Calculated properties

Mg-In-Bi compound MgIn2Bi (#123) by r²SCAN+rVV10 => absorption of a small sphere in water (400 to 700 nm) 8.6 μm²/μm³, absorption of a small sphere in water (700 to 1350 nm) 2.7 μm²/μm³
Sc-Rh-In compound Sc6RhIn2 (#189) by r²SCAN => bulk modulus 74 GPa
Ba8As4SeS (#216) by HSE => energy of formation -1.49 eV/atom
Sr-Mg-In compound Sr4MgIn3 (#166) by r²SCAN => nearest neighbours (Sr–In) 3.46 Å, nearest neighbours (Sr–Mg) 3.56 Å
rubidium lanthanum indium bromide (RbLaIn2Br6) (#146) by r²SCAN => lowest optical phonon at the zone centre (negative if imaginary) 31.69 cm⁻¹, mean electronic relative permittivity 3.404, long-wavelength refractive index (mean over directions) 1.845, birefringence (extraordinary less ordinary index) -0.035
C8H4N2 (P21/c) by r²SCAN+rVV10 => energy of formation 0.17 eV/atom
Sc2Si9B36C (Cm) by r²SCAN => energy above hull 0.0 meV/atom, cohesive energy 6.04 eV/atom, density 2.59 g/cm³
AcRbSiS4 (#11) by r²SCAN+rVV10 => energy above hull 0.0 meV/atom, cohesive energy 4.85 eV/atom, density 4.06 g/cm³, formation energy with spin-orbit coupling -1.738 eV/atom
Y-Cu-Al compound YCuAl2 (#63) by r²SCAN => calculated band gap 0.00 eV
copper iridium sulfide (CuIrS2) (#12) by r²SCAN shifted to the HSE06 gap => refractive index at long wavelengths 3.57, electronic permittivity 12.7, refractive index at 589 nm 4.30, birefringence at long wavelengths 0.358, birefringence at 589 nm 0.651, onset of direct absorption at 1 per μm 1.75 eV
magnesium mercury zinc selenide (Mg2HgZn2Se5) (#119), neutral vacant mercury site, in the mercury-rich limit by r²SCAN+rVV10 => unrelaxed formation energy 2.84 eV, change of net moment 0.0 μB
Mg2BN2Br (#15) by r²SCAN => mean on site force constant (Mg) 137 N/m, mean on site force constant (B) 599 N/m, mean on site force constant (N) 413 N/m, mean on site force constant (Br) 56 N/m
InSb2Se, 2D sheet, two monolayers in the same orientation, antimony above indium by mBEEF (remark: doubtful) => work function 5.57 eV
lutetium aluminum oxide (Lu3AlO6) (#36), interstitial aluminum by HSE => transition level above valence band (+3/+1) 4.15 eV, transition level below conduction band (+3/+1) 1.64 eV, transition level above valence band (+1/0) 5.26 eV, transition level below conduction band (+1/0) 0.53 eV
Fe(NO3)3·5H2O (#2) by HSE => calculated band gap 3.38 eV
HfZrS6 (Pm) by r²SCAN+rVV10 => bulk modulus 44 GPa